DFT results

At the r2SCAN level, a single lead impurity atom in orthorhombic Ta3W in Immm shows a heat of solution of Pb of 1.25 eV, a heat of solution of Pb at saturation of 1.25 eV and a change of volume by one atom of Pb of 7.2 Å³.